Computed values

DFT-HSE06 run on GaNiZr4 (I422, #97) finished: density of states N(E) averaged over approximately EF ± 0.2 eV = 0.833 states/eV per atom
r2SCAN+U run on monoclinic tungsten dioxide (P2_1/c, #14) finished: calculated Eg = 1.2 eV